[HSE06+D3(BJ)] monoclinic Re2W2S7Te (space group Pm, #6): cell volume per atom = 17.2 Å3/atom